Formula & Symmetry & Method & ρ(300 K) [μΩ cm] \\
\hline
HfPtNiCu & Pmmm & DFT (PBEsol) & 29.6 \\